Computed values

| compound | space group | theory | result |
|---|---|---|---|
| Ge₄PtRh | C2/c, No. 15 | r²SCAN | conventional cell volume (Z = 4) 426.5 Å³ |
| MoNbSe₄ | Pmma, No. 51 | GFN1-xTB (tight binding) | conventional cell volume (12 atoms) 226.7 Å³ |
| Ca2LaAg2In7 | R-3m | r²SCAN | conventional cell volume (hexagonal axes) 910.1 Å³; number of formula units Z 3 |
| Ba₄KO₅ | I4/m, No. 87 | r2SCAN+rVV10 | conventional cell volume 409.0 Å³; number of atoms in the cell 20 |
| Ir₆MnNb₄Ru | C2/m, No. 12 | r²SCAN | conventional cell volume (24 atoms) 363.2 Å³ |
| B2 IrLu | - | PBEsol | conventional cell volume 36.45 Å³; number of atoms in the cell 2 |
| Heusler Ru2HfSn | Fm-3m | BLYP | conventional cell volume 279.8 Å³; number of formula units Z 4; volume per atom 17.49 Å³ |
| S₃TeTi₅ | Cm, No. 8 | PET-MAD-S 1.6 (machine-learned potential) | conventional cell volume (18 atoms) 313.9 Å³; volume per atom 17.44 Å³ |
| BrClPt | Cm, No. 8 | r2SCAN+rVV10 | conventional cell volume 150.7 Å³; number of formula units Z 2 |
| Ga4SbAs3 | P-43m | PBEsol | conventional cell volume (8 atoms) 193.2 Å³ |
| As₃Ga₄N | Amm2, No. 38 | PET-OMAD-S (machine-learned potential) | conventional cell volume (Z = 2) 312.9 Å³ |
| As₃Cd₂KMg₂ | R3̄m, No. 166 | r2SCAN+rVV10 | conventional cell volume (hexagonal axes, 24 atoms) 605.0 Å³ |
| calcite calcium carbonate | - | PET-OMAD-S (machine-learned potential) | conventional cell volume (hexagonal axes, Z = 6) 364.4 Å³ |
| Ta2InC | R3m | r²SCAN | conventional cell volume (hexagonal axes) 185.7 Å³; number of formula units Z 3 |
| RhIrAgCu | P3m1 | revPBE | conventional cell volume (4 atoms) 59.57 Å³; volume per atom 14.89 Å³ |
| GeSc2Te4 | F222 | SevenNet-0 (machine-learned potential) | conventional cell volume 829.7 Å³; number of atoms in the cell 28 |
| Ni2BiSb | P-6m2 | PBEsol | conventional cell volume 71.44 Å³; number of formula units Z 1; volume per atom 17.86 Å³ |
| KNO3 phase IV | Pnma | r²SCAN | conventional cell volume (Z = 4) 280.0 Å³ |
| Ag₂Cd₈LaTl | I4₁/amd, No. 141 | r²SCAN | conventional cell volume (48 atoms) 1069 Å³ |
| BaSr2CaZr2Ti2O12 | R3m | r²SCAN | conventional cell volume (hexagonal axes) 797.4 Å³; number of formula units Z 3; volume per atom 13.29 Å³ |
| K2NiVSe4 | Fddd | r2SCAN+rVV10 | conventional cell volume 1695 Å³; number of formula units Z 8 |
| Co₄FeRh | Amm2, No. 38 | MACE-MPA-0 (machine-learned potential) | conventional cell volume (Z = 2) 141.6 Å³ |
| Cd₃Mg₄S₆Se | R3m, No. 160 | PBEsol | conventional cell volume (hexagonal axes) 1006 Å³; number of formula units Z 3; volume per atom 23.95 Å³ |
| holmium oxysulfide | P3̄m1, No. 164 | PBEsol | conventional cell volume 79.25 Å³; number of formula units Z 1 |